| formula | symmetry | theory | remark | ΔE_mix vs. Im-3m Nb and Im-3m Ta [meV atom⁻¹] |
|---|---|---|---|---|
| TaNb | Pm-3m | LAK | doubtful: it includes the strain energy of another functional's geometry | 8.969 |